Calculated properties

Within r2SCAN+rVV10, monoclinic AgN2O6 (C2/c) is found to have a theoretical dE_g/d ln V of -0.68 eV, a theoretical change in the smallest direct energy gap per unit volumetric strain of -0.68 eV, a logarithmic derivative of the magnetic moment with respect to volume of 0.31 and a bulk modulus of elasticity of 16.5 GPa.